We ran r²SCAN on Ti2MoAlN2 [Imm2] and found that its unit cell volume is 144.1 Å³ and its number of atoms in the cell is 12.
We ran optB88-vdW on CsHPd2 [Fd-3m] and found that its unit cell volume is 609.1 Å³, its number of formula units Z is 8 and its volume per atom is 19.03 Å³.
When CuNbNiTa [P4mm] is calculated with rSCAN, the unit cell volume (Z = 1) is 58.55 Å³.
We ran r2SCAN+rVV10 on BiI3LaSb [P3] and found that its unit cell volume is 1129 Å³, its number of formula units Z is 4 and its volume per atom is 47.06 Å³.
When rocksalt SZn is calculated with r²SCAN, the unit cell volume (Z = 4) is 129.8 Å³ and the volume per atom is 16.23 Å³.
When As6Ga7Sb [R3m] is calculated with GGA-PBEsol, the unit cell volume (hexagonal axes, Z = 3) is 988.7 Å³.
We ran LDA on C3NZr4 [Cmmm] and found that its unit cell volume is 197.4 Å³ and its number of formula units Z is 2.
When Ag3La4Pd [Pmm2] is calculated with HSE, the unit cell volume (Z = 1) is 227.3 Å³.